Li2VS2 (space group Fmm2) was studied in PBEsol, where its cell volume V (Z = 8) equals 660.8 Å³ and its volume per atom equals 16.52 Å³.

BaAg4O3 (space group I-4) was studied in r²SCAN, where its conventional cell volume equals 316.8 Å³ and its number of formula units Z equals 2.

Ba2HfZrS6 (space group P21/c) was studied in PBEsol, where its cell volume V equals 480.9 Å³, its number of formula units Z equals 2 and its volume per atom equals 24.04 Å³.

Within PBE+D3(BJ), CaNTe3 (space group R-3) is found to have a cell volume V (hexagonal axes, 30 atoms) of 831.8 Å³.

Ni8MgMn3Sn4 (space group Pm-3m) was studied in PBE, where its volume of the unit cell (16 atoms) equals 225.4 Å³.

C16H20S2Si2 (space group P21/c) was studied in r2SCAN+rVV10, where its unit-cell volume (Z = 2) equals 844.8 Å³ and its volume per atom equals 10.56 Å³.

Within MACE-MPA-0 (machine-learned potential), La6BiSbO6 (space group Cm) is found to have a cell volume (28 atoms) of 627.0 Å³ and a volume per atom of 22.39 Å³.

Co3Be4B2 (space group P-62m) was studied in r²SCAN, where its volume of the unit cell (9 atoms) equals 69.03 Å³.

VTcB2 (space group Amm2) was studied in r²SCAN, where its volume of the unit cell (8 atoms) equals 74.72 Å³.

Within PET-OMat-S (machine-learned potential), WCrSi3C5 (space group P3m1) is found to have a unit-cell volume of 111.6 Å³ and a number of atoms in the cell of 10.

Within r²SCAN, LiNbB4 (space group C2/m) is found to have a conventional cell volume (24 atoms) of 216.7 Å³.

Within r²SCAN, GaZrNbO6 (space group I-4) is found to have a cell volume of 829.4 Å³ and a number of formula units Z of 8.

Within PBEsol, Ga2AlSbAs2 (space group Cm) is found to have a unit cell volume of 296.1 Å³ and a number of formula units Z of 2.

Within SCAN, matlockite-type PbBrF is found to have a cell volume of 133.7 Å³, a number of atoms in the cell of 6 and a volume per atom of 22.28 Å³.

A15 Cr3Ir was studied in r²SCAN, where its cell volume (8 atoms) equals 104.9 Å³.

Within r²SCAN, Hf3BN2 (space group Immm) is found to have a volume of the unit cell (Z = 2) of 148.1 Å³ and a volume per atom of 12.34 Å³.

Ba6Pd2Zn (space group P-31m) was studied in MACE-MPA-0 (machine-learned potential), where its unit-cell volume (9 atoms) equals 437.0 Å³ and its volume per atom equals 48.55 Å³.

CsLiCdSe2 (space group I-4m2) was studied in r²SCAN, where its unit cell volume (10 atoms) equals 287.7 Å³ and its volume per atom equals 28.77 Å³.

Co3CdN (space group Pm-3m) was studied in revPBE, where its unit cell volume equals 58.15 Å³ and its number of formula units Z equals 1.

CdHgZn2Te3Se (space group Cm) was studied in PBEsol, where its volume of the unit cell equals 473.3 Å³, its number of formula units Z equals 2 and its volume per atom equals 29.58 Å³.

Ag2HgGeS2Te2 (space group Fmm2) was studied in PET-OMAD-S (machine-learned potential), where its unit-cell volume (Z = 4) equals 854.0 Å³.

Ga6P5As (space group Cm) was studied in PBEsol, where its unit cell volume equals 491.4 Å³ and its number of atoms in the cell equals 24.

AgCuTeO4 (space group I-4) was studied in PBEsol, where its cell volume V equals 204.8 Å³ and its number of formula units Z equals 2.

cubic ZnS was studied in PET-OMat-S (machine-learned potential), where its conventional cell volume equals 161.6 Å³, its number of atoms in the cell equals 8 and its volume per atom equals 20.21 Å³.

Zr3TiS (space group Pm-3m) was studied in SCAN, where its volume of the unit cell equals 110.7 Å³, its number of atoms in the cell equals 5 and its volume per atom equals 22.14 Å³.

Within r²SCAN, Co5Al (space group P-62m) is found to have a unit cell volume of 66.54 Å³ and a number of formula units Z of 1.

ScCu4Ga (space group F-43m) was studied in HSE12s, where its volume of the conventional unit cell equals 337.9 Å³ and its number of atoms in the cell equals 24.

Within r²SCAN, MgZn2F6 (space group P42/mnm) is found to have a conventional cell volume (Z = 2) of 203.4 Å³.

Within PBEsol, Zn2Cd3SSe4 (space group Imm2) is found to have a unit cell volume of 500.0 Å³ and a number of formula units Z of 2.

Within r²SCAN, PbBi2Ta2O9 (space group I4/mmm) is found to have a volume of the conventional unit cell (28 atoms) of 378.8 Å³ and a volume per atom of 13.53 Å³.

V2W (space group Fmmm) was studied in r²SCAN, where its volume of the conventional unit cell equals 170.0 Å³ and its number of atoms in the cell equals 12.

Within PBEsol, zinc-blende GaBi (space group F-43m) is found to have a conventional cell volume of 253.7 Å³ and a number of atoms in the cell of 8.